DFT results

When Ca2 Ir1 O4 (space group I4/mmm, #139) is calculated with r²SCAN, the cell volume is 178.0 Å³ and the number of atoms in the cell is 14. When TiMo3Mn2B4 (space group Amm2) is calculated with r²SCAN, the cell volume is 213.0 Å³ and the number of formula units Z is 2. We ran rVV10 on Bi1 Sb1 Se3 (space group P2/m, #10) and found that its cell volume V is 291.0 Å³, its number of atoms in the cell is 10 and its volume per atom is 29.10 Å³. When Pt1 Rh3 (space group P-6m2, #187) is calculated with GGA-PBE, the cell volume V (4 atoms) is 58.18 Å³. We ran PET-OMat-S (machine-learned potential) on Al1 In4 P5 (space group I-4m2, #119) and found that its cell volume V is 503.6 Å³ and its number of formula units Z is 2. When Hg2 Pb1 S3 (space group Cc, #9) is calculated with GGA-PBEsol, the volume of the conventional unit cell (Z = 4) is 647.5 Å³. When B1 Cs1 Ni1 Pd14 S2 (space group P1, #1) is calculated with r²SCAN, the unit cell volume (Z = 1) is 337.4 Å³. We ran EAM (force field) on Fe4PtNi3 (space group P4/mmm) and found that its unit cell volume (8 atoms) is 91.89 Å³ and its volume per atom is 11.49 Å³. We ran r²SCAN on Li3 O2 (space group R-3m, #166) and found that its volume of the conventional unit cell (hexagonal axes) is 196.2 Å³ and its number of atoms in the cell is 15. When HgAsP (space group R3m) is calculated with r²SCAN, the unit-cell volume (hexagonal axes) is 234.3 Å³, the number of formula units Z is 3 and the volume per atom is 26.03 Å³. We ran r²SCAN on InGa3AsBi3 (space group Amm2) and found that its conventional cell volume (16 atoms) is 497.3 Å³ and its volume per atom is 31.08 Å³. We ran GGA-PBEsol on Nb3 V1 W2 (space group P4/mmm, #123) and found that its unit cell volume is 96.70 Å³, its number of atoms in the cell is 6 and its volume per atom is 16.12 Å³.